According to r2SCAN, antiperovskite Mn3AgN in Pm-3m has a mean Bader basin volume (Mn) of 11.3 Å³, a mean Bader basin volume (Ag) of 20.9 Å³ and a mean Bader basin volume (N) of 10.2 Å³.
At the r2SCAN level, Zr5CAs3 in P63/mcm, hexagonal shows a mean Bader basin volume (Zr) of 14.4 Å³, a mean Bader basin volume (C) of 13.4 Å³ and a mean Bader basin volume (As) of 23.7 Å³.
According to r2SCAN, La2NiIr3Sn4 in P-4m2 has a mean Bader basin volume (La) of 22.3 Å³, a mean Bader basin volume (Ni) of 16.5 Å³, a mean Bader basin volume (Ir) of 25.9 Å³ and a mean Bader basin volume (Sn) of 19.8 Å³.
At the r2SCAN level, Zn3In5 in P-1, triclinic shows a mean Bader basin volume (Zn) of 18.6 Å³ and a mean Bader basin volume (In) of 25.3 Å³.
At the r2SCAN level, TiV2 in P63/mmc, hexagonal shows a mean Bader basin volume (Ti) of 12.0 Å³ and a mean Bader basin volume (V) of 16.3 Å³.
At the r2SCAN level, AgAs3S5 in C2/m, monoclinic shows a mean Bader basin volume (Ag) of 19.7 Å³, a mean Bader basin volume (As) of 17.5 Å³ and a mean Bader basin volume (S) of 23.7 Å³.
At the r2SCAN+rVV10 level, C12H12F5NO4Ti in P-1, triclinic shows a mean Bader basin volume (N) of 8.4 Å³, a mean Bader basin volume (H) of 6.1 Å³, a mean Bader basin volume (Ti) of 7.6 Å³, a mean Bader basin volume (C) of 7.9 Å³, a mean Bader basin volume (O) of 14.2 Å³ and a mean Bader basin volume (F) of 14.9 Å³.
At the r2SCAN+rVV10 level, Zr(HPO4)2·H2O in P21/c shows a mean Bader basin volume (Zr) of 9.9 Å³, a mean Bader basin volume (H) of 1.9 Å³, a mean Bader basin volume (P) of 2.8 Å³ and a mean Bader basin volume (O) of 16.5 Å³.
According to r2SCAN, K2RhCl2F4 in I4/mmm, tetragonal has a mean Bader basin volume (K) of 20.9 Å³, a mean Bader basin volume (Rh) of 10.9 Å³, a mean Bader basin volume (Cl) of 28.4 Å³ and a mean Bader basin volume (F) of 16.1 Å³.
At the r2SCAN level, EuZr(BO3)2 in R-3 shows a mean Bader basin volume (Eu) of 18.6 Å³, a mean Bader basin volume (Zr) of 10.1 Å³, a mean Bader basin volume (B) of 1.6 Å³ and a mean Bader basin volume (O) of 15.0 Å³.
According to r2SCAN, Zr5Rh4Pd in P4/mmm, tetragonal has a mean Bader basin volume (Zr) of 13.8 Å³, a mean Bader basin volume (Rh) of 21.8 Å³ and a mean Bader basin volume (Pd) of 22.4 Å³.
According to r2SCAN, BaCa2Mg9 in R-3m, rhombohedral has a mean Bader basin volume (Ba) of 32.4 Å³, a mean Bader basin volume (Ca) of 18.5 Å³ and a mean Bader basin volume (Mg) of 30.6 Å³.
According to r2SCAN+rVV10, Fr2AuSbCl6 in Fm-3m, cubic has a mean Bader basin volume (Fr) of 41.5 Å³, a mean Bader basin volume (Au) of 20.9 Å³, a mean Bader basin volume (Sb) of 18.5 Å³ and a mean Bader basin volume (Cl) of 29.9 Å³.
At the r2SCAN level, LaNiGe3 in I4mm shows a mean Bader basin volume (La) of 21.3 Å³, a mean Bader basin volume (Ni) of 14.6 Å³ and a mean Bader basin volume (Ge) of 19.4 Å³.
At the r2SCAN level, YMgAu6 in C2/m, monoclinic shows a mean Bader basin volume (Y) of 13.5 Å³, a mean Bader basin volume (Mg) of 5.8 Å³ and a mean Bader basin volume (Au) of 21.6 Å³.
At the r2SCAN level, HfMn6Si6 in P6/mmm, hexagonal shows a mean Bader basin volume (Hf) of 13.0 Å³, a mean Bader basin volume (Mn) of 10.9 Å³ and a mean Bader basin volume (Si) of 14.8 Å³.